At the r2SCAN+rVV10 level, Pr₂Os₃Rh₃B₄ (P6/mmm) (remark: 4f moments left out) shows a magnetic moment of 0.00 μB/formula unit. At the rMS-RPBEl level, Sr₂FeO₃H (Immm) (remark: another spin order may be lower) shows a magnetic moment per formula unit of 2.08 μB. At the r²SCAN level, Zr₂TiN₂ (C2/m) shows a magnetic moment of 0.00 μB/formula unit. At the PBEsol level, MnFe₂Sn (Fm3̄m) (remark: not the ground state) shows a total magnetic moment per formula unit of 3.05 μB. At the r2SCAN+U level, Fr₂Fe₃F₈ (C2/m) shows a net moment per formula unit of 12.00 μB. According to r2SCAN+rVV10, VW₆MnZn₈Al₁₆ (Pm) (remark: the magnetic order is undecided) has a total magnetic moment per formula unit of 2.49 μ_B. According to r²SCAN, Hf₂Ag₂Au (Cmcm) (remark: the magnetic order is undecided) has a net magnetic moment of 1.34 μB/formula unit. At the r²SCAN level, YGe₃N₃ (P6₃22) shows a total magnetic moment of 0.00 μB per formula unit. According to r²SCAN, HfW₂B₆ (P6₃/mmc) has a total magnetic moment of 0.00 μB per formula unit. At the r2SCANh level, TlInS₂ (Cm) shows a total magnetic moment of 0.00 μB per formula unit. At the WC level, Fe₂Co₃Pt₃ (R3̄m) (remark: another spin order may be lower) shows a magnetic moment of 12.07 μB/formula unit. According to r2SCANh, Zn₁₆Hf₇TiO₃₂ (C2/m) has a net magnetisation of 0.00 μB per formula unit.